Computed values

Cs2 Pd2 Pt1 (space group #156) by r2SCAN -> density ρ 5.41 g cm⁻³, energy relative to competing phases 8 meV/atom, cohesion energy 3.17 eV/atom, DOS(E_F) 0.52 per eV per atom
Al1 Ga1 N3 Sc1 (space group #107), shear strain of +1.5% between the [110] and [001] directions by PBEsol (remark: doubtful) -> electron band mass 0.24 m_0